Calculated properties

Ti4Pd20AgAu11In4 (001) surface (P2) / r2SCAN / O adsorption energy (r2SCAN): -0.54 eV / ΔE_ads(OOH) at the r²SCAN level: 2.32 eV / atomic oxygen adsorption energy minus OOH adsorption energy from the r²SCAN meta-GGA: -2.86 eV